Simulation summary

Q: What does r2SCAN+rVV10 give for SnAl2As2 [R-3m]?
A: The magnetization M is 0.00 μ_B/atom.